DFT results

| compound | space group | case | functional | cleaving energy [J m⁻²] |
|---|---|---|---|---|
| NiSe2 | P-3m1 | sheet, 1 layer | r²SCAN+D3(BJ) | 0.57 |